Computed values

Q: What does GAM give for YFe2Ge2 [I4/mmm, no. 139] (remark: doubtful: it relaxed to a cell whose proportions differ from the given one's by over 8%)?
A: The average volume per atom is 16.7 Å^3/atom.